When X2-Y$_{2}$SiO$_{5}$ in C2/c is calculated with BSE on r2SCAN, the linear dichroism in O K-edge XAS is 1.34 Mb and the BSE core-exciton binding energy of the first O K-edge peak is 1.0 eV.
We ran BSE on r2SCAN on Bi$_{2}$OF$_{4}$ in P$\bar{1}$ and found that its linear dichroism in O K-edge XAS is 2.60 Mb and its BSE core-exciton binding energy of the first O K-edge peak is 0.6 eV.